Simulation summary

Task: estimate the r2SCAN meta-GGA result for BaMgBiH (space group P4/nmm, tetragonal).
Answer: G 22 GPa and E 54 GPa

Q: What does HSE06 hybrid DFT give for AgCuZnSiSe4 (space group I-4, tetragonal) (+1% biaxial strain in the (100) plane, other dimensions held)?
A: The calculated minimum direct energy gap is 1.380 eV, the elastic strain energy is 1.855 meV atom⁻¹ and the average in-plane normal stress (+ tensile, − compressive) is 1.253 GPa.

Q: What does HSE06+SOC give for electron carriers in cubic CdIn2S4?
A: The thermopower at 600 K for a doping level of 1e+18 cm⁻³ is -338 uV/K, the thermopower at 600 K for a doping level of 1e+19 cm⁻³ is -157 uV/K and the thermopower at 600 K for a doping level of 1e+20 cm⁻³ is -49 uV/K.

Q: What does r2SCAN meta-GGA give for Ba2Pd4ZnSb3 (space group P-4m2)?
A: The main component V_zz of the EFG tensor at Ba is 1.76 ×10²¹ V/m², the asymmetry parameter η of the Ba EFG tensor is 0.67, the Ba quadrupolar coupling magnitude is 10.0 MHz, the highest ν_NQR(Ba) is 5.38 MHz, the main component V_zz of the EFG tensor at Zn is 4.30 ×10²¹ V/m² and the asymmetry parameter η of the Zn EFG tensor is 0.00.